| Formula | Space group | System | Theory | Acoustic-phonon contribution to the hole resistivity, to the nearest 5% [%] | HSE06 valence-band density-of-states mass [m₀] |
|---|---|---|---|---|---|
| Ga3AlTeSe3 | P3m1 | carriers: holes | PBEsol, with HSE06's band energies | 0.00 | 0.59 |